Simulation summary

formula	space group	functional	result
Li<sub>5</sub>ReN<sub>4</sub>	Pmmn, no. 59	r2SCANh	cell volume V 213.4 Å³; number of formula units Z 2; volume per atom 10.67 Å³
In2YAlN4	C2	DFT (LDA)	volume of the conventional unit cell (Z = 2) 228.4 Å³
Pb<sub>2</sub>Cd<sub>2</sub>SnSe<sub>5</sub>	C2/m, no. 12	DFT-r2SCAN	unit-cell volume 528.7 Å³; number of atoms in the cell 20
KLaSnH	Cmcm	DFT-r2SCAN	unit cell volume 475.4 Å³; number of atoms in the cell 16
BiSbSTeSe	Cm	r2SCAN+D3(BJ)	unit cell volume (20 atoms) 588.5 Å³
rock-salt NaCl	-	DFT-PBE	unit-cell volume (8 atoms) 183.7 Å³
NaCuIn2Te4	I-42m	r2SCAN+rVV10	volume of the conventional unit cell (16 atoms) 532.5 Å³; volume per atom 33.28 Å³
BaMgAsH	P3m1	DFT-PBEsol	conventional cell volume 85.46 Å³; number of atoms in the cell 4; volume per atom 21.37 Å³